Q: What does PBE give for Al$_{2}$GaPd$_{2}$ (space group #164)?
A: The ΔE$_{f}$ is -0.67 eV atom⁻¹.

Q: What does r2SCAN give for Sr2LuGaO5 (space group Ima2)?
A: The ΔE$_{f}$ is -3.02 eV atom⁻¹.